Simulation summary

With r2SCAN meta-GGA, we obtain for a (001)-oriented surface of Sn2Al3Rh4 [I4/mmm] (slab: large) an adsorption energy E_ads of H at the r2SCAN level of 0.25 eV.
With r2SCAN meta-GGA, we obtain for the (100) surface of Sc6Pt5Ag [Immm] an adsorption energy E_ads of H at the r2SCAN level of -0.68 eV.
Calculations on Ga5Ni2Sr [Immm] with r2SCAN meta-GGA yield an adsorption energy E_ads of H at the r2SCAN level of -0.40 eV, an E_ads of CO (r2SCAN) of -2.005 eV and a ΔE(H*) − ΔE(CO*) computed with r2SCAN of 1.61 eV.